Simulation summary

PbCd(CO3)2 (No. 148); r²SCAN; principal EFG component V_zz at the Pb site: -6.54 ×10²¹ V/m²; asymmetry parameter η of the Pb EFG tensor: 0.00; principal EFG component V_zz at the Cd site: -0.94 ×10²¹ V/m²; asymmetry parameter η of the Cd EFG tensor: 0.00; principal EFG component V_zz at the C site: 2.90 ×10²¹ V/m²; asymmetry parameter η of the C EFG tensor: 0.00
Mg5FeRh6 (No. 71); r²SCAN; computed energy band gap: 0.00 eV